{"compound": "orthorhombic Ca3SnF2", "space_group": "Cmcm, #63", "system": "substitutional Cd impurity at the Ca site (4-fold site), 1 in every 12 substituted", "method": "HSEsol", "calculated widest DOS gap near the Fermi level EF [eV]": 0.801, "calculated energy separation between the highest filled and lowest empty states [eV]": 0.801}
{"compound": "tetragonal GdOH", "space_group": "P4/nmm, #129", "method": "r²SCAN", "remark": "without LO-TO splitting", "top zone-centre optical mode [cm⁻¹]": 1224}